compound & space group & method & result \\
\hline
Mg$_{14}$ZnNiO$_{16}$ & Pmmm, no. 47 & r2SCAN+U shifted to the HSE06 gap & refractive index n$_a$ at 589 nm 1.75; n (E ∥ b, λ = 589 nm) 1.74; refractive index at 589 nm for light polarized along c 1.75 \\
Cs$_2$Pb$_2$Ti$_2$O$_7$ & P$\bar{3}$m1, no. 164 & r2SCAN shifted to the HSE06 gap+SOC & index of refraction at 589 nm for light polarized perpendicular to the c-axis 2.02; refractive index at 589 nm for light polarized along c 1.91 \\